Task: estimate the HSE06 result for AgHfF6 (space group Fm-3m).
Answer: electronic permittivity 2.16, refractive index 1.47, birefringence 0.000, reflectance below the gap 0.036 and electronic polarisability 9.87 Å³ per formula unit